## Ta2P (Pnnm)
DFT (r2SCAN) results
total DOS at the Fermi energy calculated with SOC: 0.39 per eV per atom
cohesive energy per atom with spin-orbit coupling (SOC): 6.96 eV/atom

## C8H16Br4S2Te (P21/c)
r2SCAN + SOC results
VB spin splitting: 0.00 meV
valence-band spin-splitting constant: 0.00 eV Å
CB spin splitting: 0.00 meV
conduction band spin splitting parameter α_c: 0.00 eV Å

## Hf3CuSi3 (C2/m)
DFT (r2SCAN) results
imaginary part of the interband dielectric function at 0.5 eV: 45
imaginary part of the interband dielectric function at 0.75 eV: 36
imaginary part of the interband dielectric function at 1 eV: 32
imaginary part of the interband dielectric function at 1.25 eV: 27
imaginary part of the interband dielectric function at 1.5 eV: 25
imaginary part of the interband dielectric function at 2 eV: 21

## HfNiRhPt (Pmmm)
r2SCAN + SOC results
orbital contribution to the Hf magnetic moment with spins oriented along the c axis: -0.004 Bohr magnetons
orbital contribution to the Pt magnetic moment with spins oriented along the c axis: 0.034 Bohr magnetons
m_orb(Hf) for M ∥ b: -0.004 Bohr magnetons
m_orb(Ni) for M ∥ b: 0.031 Bohr magnetons

## ThNbC2 (Pnma)
DFT (r2SCAN) results
mean Bader charge on thorium atoms: 2.02 e
mean Bader charge on niobium atoms: 1.71 e
mean Bader charge on carbon atoms: -1.87 e

## ScAgZn6 (P4/mmm)
hybrid DFT (HSE06) results
density of electronic states g(E) within roughly 0.2 eV on either side of the Fermi level: 0.223 states/eV per atom

## CdBr2 (cadmium bromide) (P63mc), hole carriers
HSE06 + SOC results
Seebeck coefficient at 900 K and a carrier concentration of 1e+18 cm⁻³: 826 μV K⁻¹
Seebeck coefficient at 900 K and a carrier concentration of 1e+19 cm⁻³: 628 μV K⁻¹
Seebeck coefficient at 900 K and a carrier concentration of 1e+20 cm⁻³: 430 μV K⁻¹
Seebeck coefficient at 900 K and a carrier concentration of 1e+21 cm⁻³: 237 μV K⁻¹

## BaLa2F8 (C2/m)
DFT (r2SCAN) results
remark: elastically unstable
44 component of the elastic stiffness tensor in Voigt notation: 9.1 GPa
55 component of the elastic stiffness tensor in Voigt notation: 25.5 GPa
66 component of the elastic stiffness tensor in Voigt notation: 2.6 GPa
15 component of the elastic stiffness tensor in Voigt notation: 2.6 GPa
25 component of the elastic stiffness tensor in Voigt notation: -2.7 GPa
35 component of the elastic stiffness tensor in Voigt notation: -11.2 GPa

## Ba2Zr6O13 (C2/m)
DFT (r2SCAN) results
46 component of the elastic stiffness tensor in Voigt notation: 6.6 GPa

## Zr2Te2Se (P-3m1)
r2SCAN+rVV10 results
imaginary part of the interband dielectric function at 0.5 eV: 39
imaginary part of the interband dielectric function at 0.75 eV: 9.0
imaginary part of the interband dielectric function at 1 eV: 4.0
imaginary part of the interband dielectric function at 1.25 eV: 4.5
imaginary part of the interband dielectric function at 1.5 eV: 7.8
imaginary part of the interband dielectric function at 2 eV: 19

## ZrMo2Al4 (I4/mmm)
DFT (r2SCAN) results
calculated electronic band gap: 0.00 eV

## CuVP2S6 (P1)
r2SCAN+rVV10 results
44 component of the elastic stiffness tensor in Voigt notation: 9.9 GPa
55 component of the elastic stiffness tensor in Voigt notation: 9.4 GPa
66 component of the elastic stiffness tensor in Voigt notation: 40.2 GPa
14 component of the elastic stiffness tensor in Voigt notation: 0.3 GPa
15 component of the elastic stiffness tensor in Voigt notation: -0.9 GPa
16 component of the elastic stiffness tensor in Voigt notation: 3.2 GPa